B1 scandium monosulphide (ScS), under an applied pressure of 2.5 GPa by PET-OMAD-S (machine-learned potential) → mean linear thermal expansion coefficient at 300 K 10.92 10⁻⁶/K, mean Grüneisen parameter at 300 K 1.705, heat capacity at constant pressure at 300 K 44.74 J/(mol K), entropy at 298.15 K 48.72 J/(mol K)
CeLuCo4 in F-43m by a learned potential, quasi-harmonic to first order, at constant pressure, on a structure that the potential relaxed and DFT didn't → heat capacity at constant pressure at 300 K by a learned potential 146.4 J/(mol K)
NaYS2 (sodium yttrium sulfide) in R-3m by PET-OMAD-S (machine-learned potential) → lowest optical phonon at the zone centre (negative if imaginary) 125.5 cm⁻¹, mean linear thermal expansion coefficient at 300 K 23.62 10⁻⁶/K, thermal expansion coefficient across the c axis at 300 K 10.40 10⁻⁶/K, thermal expansion coefficient along the c axis at 300 K 50.05 10⁻⁶/K, mean Grüneisen parameter at 300 K 1.936, heat capacity at constant pressure at 300 K 96.84 J/(mol K)
Heusler ScPd2Sn in Fm-3m by DFT (PBEsol) → lowest optical phonon at the zone centre (negative if imaginary) 79.84 cm⁻¹, mean linear thermal expansion coefficient at 300 K 15.08 10⁻⁶/K, mean Grüneisen parameter at 300 K 2.723, heat capacity at constant pressure at 300 K 101.08 J/(mol K), entropy at 298.15 K 167.08 J/(mol K)
delafossite copper indium oxide (CuInO2) in R-3m, under an applied pressure of 6 GPa by PET-OMAD-S (machine-learned potential) → lowest optical phonon at the zone centre (negative if imaginary) 116.2 cm⁻¹, mean linear thermal expansion coefficient at 300 K 0.214 10⁻⁶/K, mean Grüneisen parameter at 300 K 0.038, heat capacity at constant pressure at 300 K 79.12 J/(mol K), entropy at 298.15 K 97.80 J/(mol K)
KOs2O6 in Fm-3m by r²SCAN with the coupling to phonons → Sommerfeld coefficient γ in r2SCAN 10.85 mJ/(mol K²); vs expt.: KOs2O6 (β-pyrochlore, Fd-3m): Sommerfeld coefficient 71.01 mJ/(mol K²) (approximate)
Cd2V2O7 (cadmium pyrovanadate) in P-31m by a learned potential, harmonic, on a structure that the potential relaxed and DFT didn't → ratio of the lowest phonon gap's upper edge to its lower (1 if there is no gap) by a learned potential 1.06, zero-point energy by a learned potential 67.8 meV per atom, vibrational entropy at 298 K by a learned potential 243 J/(mol K)
TlScS2 in P63/mmc, element: Tl by r²SCAN+rVV10, harmonic → ratio of the lowest phonon gap's upper edge to its lower (1 if there is no gap) by r2SCAN 1, zero-point energy by r2SCAN 31.9 meV per atom, vibrational entropy at 298 K by r2SCAN 147.6 J/(mol K), harmonic heat capacity at 298 K by r2SCAN 92.8 J/(mol K), mean frequency of Tl's vibrations by r2SCAN 41 cm⁻¹, root-mean-square displacement of Tl along one axis at 298 K by r2SCAN with dispersion forces 0.175 Å